Calculated properties

r²SCAN+rVV10 run on BaAl2S4 (Cccm), at 600 K finished: 3rd-order/2nd-order force ratio in percent for thermal displacements with classical statistics = 23, 4ph percentage of the scattering rate of heat-carrying modes = 13, off-diagonal contribution to lattice thermal conductivity in percent = 7
r²SCAN+rVV10 run on Ba2GeTe5 (Cm, no. 8), evaluated at temperature T = 300 K finished: 3rd-order/2nd-order force ratio in percent for thermal displacements with classical statistics = 24, 4ph percentage of the scattering rate of heat-carrying modes = 16, off-diagonal contribution to lattice thermal conductivity in percent = 33
r²SCAN+U run on magnesium cobalt oxide Mg2Co3O8 (P63mc, no. 186), evaluated at temperature T = 300 K finished: 3rd-order/2nd-order force ratio in percent for thermal displacements with classical statistics = 13, 4ph percentage of the scattering rate of heat-carrying modes = 2, off-diagonal contribution to lattice thermal conductivity in percent = 2
r²SCAN run on Ca3HfZr2N6 (C2/m), at 300 K finished: 3rd-order/2nd-order force ratio in percent for thermal displacements with classical statistics = 11, 4ph percentage of the scattering rate of heat-carrying modes = 10, off-diagonal contribution to lattice thermal conductivity in percent = 6
r²SCAN run on SrPbGeO4 (P212121, no. 19), evaluated at temperature T = 300 K finished: 3rd-order/2nd-order force ratio in percent for thermal displacements with classical statistics = 17, 4ph percentage of the scattering rate of heat-carrying modes = 12, off-diagonal contribution to lattice thermal conductivity in percent = 19
r²SCAN run on Sr2BN2Br (R-3m), at 300 K finished: 3rd-order/2nd-order force ratio in percent for thermal displacements with classical statistics = 17
r²SCAN run on NdZnSbO (P4/nmm, no. 129), evaluated at temperature T = 600 K finished: 3rd-order/2nd-order force ratio in percent for thermal displacements with classical statistics = 28, 4ph percentage of the scattering rate of heat-carrying modes = 19, off-diagonal contribution to lattice thermal conductivity in percent = 11
r²SCAN+U run on melilite-type K2CoV2O7, evaluated at temperature T = 300 K finished: 3rd-order/2nd-order force ratio in percent for thermal displacements with classical statistics = 16
r²SCAN run on GeSi3 (P-4m2, no. 115), evaluated at temperature T = 300 K finished: 3rd-order/2nd-order force ratio in percent for thermal displacements with classical statistics = 14, 4ph percentage of the scattering rate of heat-carrying modes = 6, off-diagonal contribution to lattice thermal conductivity in percent = 0.00
r²SCAN run on NdTaO4 (neodymium tantalate) (P2/c, no. 13), evaluated at temperature T = 600 K finished: 3rd-order/2nd-order force ratio in percent for thermal displacements with classical statistics = 20, 4ph percentage of the scattering rate of heat-carrying modes = 8, off-diagonal contribution to lattice thermal conductivity in percent = 12
r²SCAN+U run on CrSnO(BO3) (Pnma, no. 62), evaluated at temperature T = 300 K finished: 3rd-order/2nd-order force ratio in percent for thermal displacements with classical statistics = 13, 4ph percentage of the scattering rate of heat-carrying modes = 4, off-diagonal contribution to lattice thermal conductivity in percent = 3
r²SCAN run on calcium ferrite-type magnesium aluminate, evaluated at temperature T = 600 K finished: 3rd-order/2nd-order force ratio in percent for thermal displacements with classical statistics = 15, 4ph percentage of the scattering rate of heat-carrying modes = 16, off-diagonal contribution to lattice thermal conductivity in percent = 30